Q: What does SG4 give for ZnCdOS [Cc]?
A: The unit cell volume is 277.8 Å³ and the number of atoms in the cell is 16.

Q: What does GFN1-xTB (tight binding) give for InGa<sub>3</sub>Al<sub>2</sub>P<sub>6</sub> [C2]?
A: The volume of the unit cell (Z = 2) is 540.7 Å³.

Task: estimate the PBEsol result for In2GaAlN4 [Pm].
Answer: cell volume V 104.8 Å³, number of atoms in the cell 8 and volume per atom 13.10 Å³

Task: estimate the MEAM (force field) result for FePd [P63/mmc].
Answer: unit cell volume 54.59 Å³ and number of atoms in the cell 4

Q: What does PBE give for ordered In<sub>0.5</sub>Ga<sub>0.5</sub>Sb<sub>0.5</sub>As<sub>0.5</sub> [Pm]?
A: The volume of the conventional unit cell (16 atoms) is 478.7 Å³.

Task: estimate the r²SCAN+U result for SrMg30FeO32 [P4/mmm].
Answer: volume of the conventional unit cell (Z = 1) 615.7 Å³

Q: What does r²SCAN+D3(BJ) give for ZrNbSnS<sub>6</sub> [P-31c]?
A: The cell volume V (18 atoms) is 399.2 Å³.

Task: estimate the EAM (force field) result for MgAl [Imma].
Answer: unit cell volume 307.2 Å³, number of formula units Z 8 and volume per atom 19.20 Å³

Q: What does PW91 give for CsCl-type TlI [Pm-3m]?
A: The cell volume is 77.41 Å³, the number of formula units Z is 1 and the volume per atom is 38.71 Å³.

Task: estimate the PBEsol result for kesterite Cu<sub>2</sub>ZnSnS<sub>4</sub>.
Answer: unit cell volume (16 atoms) 312.0 Å³

Task: estimate the r2SCAN result for AcGaN<sub>2</sub> [P2<sub>1</sub>2<sub>1</sub>2<sub>1</sub>].
Answer: unit-cell volume 245.9 Å³ and number of formula units Z 4

Task: estimate the HSE06 result for BiSb<sub>7</sub> [R3m].
Answer: volume of the conventional unit cell (hexagonal axes, 24 atoms) 766.5 Å³

Task: estimate the PBEsol result for Cs<sub>2</sub>RbZn<sub>12</sub>As<sub>9</sub> [Cmmm].
Answer: cell volume V 1072 Å³, number of formula units Z 2 and volume per atom 22.33 Å³

Task: estimate the PBEsol result for Fe<sub>2</sub>MnNiGe<sub>8</sub> [Immm].
Answer: unit cell volume 397.0 Å³ and number of atoms in the cell 24

Q: What does r2SCAN give for Sr<sub>4</sub>V<sub>3</sub>O<sub>10</sub> [I4/mmm] (remark: not the ground state)?
A: The conventional cell volume (34 atoms) is 412.1 Å³ and the volume per atom is 12.12 Å³.

Q: What does PBE give for L10 PtFe [P4/mmm]?
A: The cell volume (2 atoms) is 28.36 Å³ and the volume per atom is 14.18 Å³.

Q: What does CHGNet 0.3.0 (machine-learned potential) give for In<sub>3</sub>P<sub>2</sub>Sb [Imm2]?
A: The cell volume V (12 atoms) is 349.8 Å³.

Task: estimate the PBEsol result for TcAuF6 [R-3] (remark: doubtful: two programs disagree under PBEsol).
Answer: cell volume (hexagonal axes) 348.9 Å³ and number of atoms in the cell 24

Task: estimate the r2SCAN result for Ta<sub>35</sub>WN<sub>18</sub> [P1].
Answer: cell volume (54 atoms) 715.5 Å³

Task: estimate the HISS result for hexagonal PdTe.
Answer: unit-cell volume (4 atoms) 84.91 Å³ and volume per atom 21.23 Å³

Q: What does MACE-MPA-0 (machine-learned potential) give for InVSe<sub>4</sub> [P2<sub>1</sub>/c]?
A: The volume of the unit cell (Z = 2) is 268.7 Å³.

Task: estimate the r2SCAN result for Cu<sub>2</sub>MgGeTe<sub>4</sub> [I-42m].
Answer: unit cell volume 455.0 Å³ and number of formula units Z 2

Q: What does r2SCAN give for cubic SbRb3 [Fm-3m]?
A: The conventional cell volume is 693.4 Å³, the number of formula units Z is 4 and the volume per atom is 43.34 Å³.

Task: estimate the r2SCAN result for Zr2RhGe2 [P4/mbm].
Answer: unit-cell volume 175.4 Å³ and number of formula units Z 2